DFT results

crystal	space group	case	functional	remark	computed band gap [eV]	lab value
AsLaNiO6	P2_1/m, No. 11	-	HSE06	-	2.5	-
CCdN2	C2/m, No. 12	-	MS0	-	2.6	-
Zr2Cu5Zn5	Pmmm	-	r²SCAN	-	0.0	-
GeO4Zr	C222_1, No. 20	in the TiGeO4 lattice	HSE06	-	6.4	-
Ag2Al3CuMoW	Pm, No. 6	(2,2) superlattice	HSE06	-	0.0	-
Sb2O3	P21/c	-3.6% biaxial strain in the (010) plane, other dimensions held	r2SCAN+D3(BJ)	doubtful: it relaxed to a cell whose proportions differ from the given one's by over 8%	2.6	unstrained Sb2O3 (senarmontite, Fd-3m): band gap 4.2 eV
AuMgRbS2	Cmme, No. 67	-	HSE06	-	3.0	-
Ir2MnNd2	C2/m, No. 12	-	PBEsol	-	0.0	-